DFT results

Within DFT (r2SCAN), AgMgY₄Zn₂ (No. 166) is found to have an elastic constant C11 of 106 GPa, an elastic constant C12 of 41.3 GPa, an elastic constant C13 of 32.4 GPa, an elastic constant C33 of 116 GPa, an elastic constant C44 of 28.5 GPa and an elastic constant C14 of -9.3 GPa.
Within r2SCAN+rVV10, IrTe₄V (No. 8) is found to have an elastic constant C46 of -14.0 GPa.